Computed values

Compound; Symmetry; System; Theory; Result
Mg4AgSn; C2/c; -; r2SCAN meta-GGA; "ε2 at 0.5 eV excluding the intraband (Drude) term 99; ε2 at 0.75 eV excluding the intraband (Drude) term 72; ε2 at 1 eV excluding the intraband (Drude) term 58; ε2 at 1.25 eV excluding the intraband (Drude) term 52; ε2 at 1.5 eV excluding the intraband (Drude) term 46; ε2 at 2 eV excluding the intraband (Drude) term 25"
C15H10F3NO2; P2_1; -; r²SCAN+rVV10; "energy above the convex hull 326 meV/atom; cohesive energy (E_coh) 5.21 eV per atom; ρ_calc 1.66 g cm⁻³"
L12 TiAl3; Pm-3m; (221) surface; DFT (PBEsol); work function 4.2 eV
film of body-centered tetragonal indium(110) on cubic ZrRu(100), coincidence cell 4; -; -; r²SCAN+rVV10; "ideal work of separation 3.65 J m⁻²; closest atomic contact across the interface 2.84 Å; ΔΦ (In relative to ZrRu) -0.215 eV"
HfCoNiSn; F-43m; -; r²SCAN+SOC; "Co orbital magnetic moment (spin quantization axis along [1 −1 1]) 0.067 μB; Ni orbital magnetic moment (spin quantization axis along [1 −1 1]) 0.014 μB; Co orbital magnetic moment (spin quantization axis along [110]) 0.073 μB; Ni orbital magnetic moment (spin quantization axis along [110]) 0.013 μB"
MnPd7; R-3m; -; WC; calculated Eg 0.0 eV
YZr5; P-62m; -; r2SCAN meta-GGA; electronic density of states at the Fermi level N(EF) 0.69 per eV per atom
C14H16N2S2; P2_1/c; -; r²SCAN+rVV10; valence-band separation Ev1 − Ev2 0.00 eV
VMo4Rh5; Pmmm; -; r2SCAN meta-GGA; bulk modulus B 282 GPa
Y2Ga; I4/mcm; -; r2SCAN meta-GGA; "unscreened free-electron (Drude) plasma energy 3.30 eV; minimum Drude plasma frequency over polarization directions 2.67 eV; lowest plasmon energy 13.01 eV; −ε′/ε″ (633 nm) 0.08; solar absorptance αs (opaque) 50 %; light transmittance τv of a 10 nm layer 43 %"
TiTa2InB4; Pmmm; -; r2SCAN meta-GGA; "shear modulus G 109 GPa; Young's modulus E 274 GPa"
K2AtBr; R-3m; -; r²SCAN+rVV10; "K–Br nearest-neighbor distance 3.32 Å; K–At nearest-neighbor distance 3.55 Å"
MgB9N; R-3m; neutral N vacancy, N-rich; r2SCAN meta-GGA; formation energy 6.3 eV
ordered Mg0.8Cd0.2Te; P3m1; -; r²SCAN+rVV10; "energy above the convex hull 1 meV/atom; cohesive energy (E_coh) 3.04 eV per atom; ρ_calc 4.18 g cm⁻³; formation enthalpy with spin-orbit coupling -0.916 eV per atom"
Pt12ZnSn3; P4/mmm; -; r2SCAN meta-GGA; "average Bader volume of Pt 17.0 Å³; average Bader volume of Zn 9.9 Å³; average Bader volume of Sn 13.4 Å³"
MgCd2ZnSe4; I-4; -; r²SCAN+rVV10; "energy above the convex hull 12 meV/atom; cohesive energy (E_coh) 3.05 eV per atom; ρ_calc 5.00 g cm⁻³"